Calculated properties

Calculations on orthorhombic TaGaO$_4$ (Cmmm) with r²SCAN yield a unit cell volume of 130.6 Å³ and a number of atoms in the cell of 12.
Calculations on tetragonal Sb$_4$BNAs$_4$ (I-4) with MACE-MPA-0 (machine-learned potential) yield a unit cell volume of 479.2 Å³ and a number of formula units Z of 2.
Calculations on trigonal GaBN$_2$ (P3m1) with DFT-LDA yield a unit cell volume of 33.73 Å³ and a number of atoms in the cell of 4.
With r²SCAN, we obtain for rhombohedral Sn$_2$SbSe (R-3m) a unit cell volume (hexagonal axes) of 333.6 Å³ and a number of formula units Z of 3.
Calculations on monoclinic Pd$_5$Te$_6$ (C2/m) with r²SCAN yield a unit cell volume (22 atoms) of 523.6 Å³ and a volume per atom of 23.80 Å³.
Calculations on NiAs-type BiPt with DFT-LDA yield a unit cell volume of 89.01 Å³ and a number of formula units Z of 2.
With MACE-MPA-0 (machine-learned potential), we obtain for tetragonal AlCoRhHf (P4mm) a unit cell volume (Z = 1) of 58.35 Å³.
Calculations on Heusler TiFe2Sn (Fm-3m) with GGA-PBE yield a unit cell volume of 223.3 Å³, a number of atoms in the cell of 16 and a volume per atom of 13.96 Å³.
With rVV10, we obtain for Ga2TeS (C2/m) a unit cell volume of 442.3 Å³ and a number of atoms in the cell of 16.
With r²SCAN, we obtain for orthorhombic Sc$_2$S$_3$ (Fddd) a unit cell volume (Z = 16) of 1709 Å³.
With PET-MAD-S 1.6 (machine-learned potential), we obtain for PdAuSn6Sb2 (C2) a unit cell volume of 505.1 Å³ and a number of formula units Z of 2.
Calculations on rhombohedral SnGeSe$_2$ (R-3m) with GGA-PBEsol yield a unit cell volume (hexagonal axes, 24 atoms) of 572.0 Å³ and a volume per atom of 23.83 Å³.
Calculations on trigonal AlRuTi$_2$ (P3m1) with GGA-PBEsol yield a unit cell volume of 61.66 Å³ and a number of formula units Z of 1.
With EAM (force field), we obtain for tetragonal CuPdTi$_4$ (P4/mmm) (remark: doubtful: it relaxed to a cell whose proportions differ from the given one's by over 8%) a unit cell volume (6 atoms) of 98.64 Å³.
With r2SCAN+U, we obtain for monoclinic Fe$_4$HoBaO$_7$ (C2) a unit cell volume of 355.9 Å³, a number of formula units Z of 2 and a volume per atom of 13.69 Å³.
Calculations on rhombohedral LuPo (R-3m) with TM yield a unit cell volume (hexagonal axes) of 176.7 Å³ and a number of atoms in the cell of 6.
With vdW-DF3-opt1, we obtain for hexagonal NaIF$_2$ (P6$_3$/mmc) a unit cell volume (Z = 2) of 162.7 Å³ and a volume per atom of 20.34 Å³.
With r²SCAN, we obtain for PaNi3 (R-3m) a unit cell volume (hexagonal axes) of 499.0 Å³, a number of formula units Z of 9 and a volume per atom of 13.86 Å³.
With r²SCAN, we obtain for scheelite-type ZrGeO$_4$ a unit cell volume of 252.2 Å³ and a number of formula units Z of 4.
With r2SCAN+U, we obtain for monoclinic LiFeAsO$_4$Cl (P2$_1$/m) a unit cell volume (16 atoms) of 216.0 Å³.
With PET-OMAD-S (machine-learned potential), we obtain for tetragonal Be$_2$BaN$_2$ (I4/mcm) a unit cell volume (20 atoms) of 264.7 Å³.
Calculations on triclinic NiCa$_{16}$Si$_7$O$_{32}$ (P1) with r²SCAN yield a unit cell volume of 692.2 Å³ and a number of atoms in the cell of 56.
Calculations on orthorhombic Fe$_2$CeCP (Cmcm) with r²SCAN yield a unit cell volume of 276.4 Å³ and a number of atoms in the cell of 20.
With PBE+D3(BJ), we obtain for MoSe8TiW2 (Pmm2, No. 25) a unit cell volume of 240.4 Å³ and a number of formula units Z of 1.